r2SCAN predicts that CaNi4Zn in F-43m has a volume per atom of 13 Å³ per atom.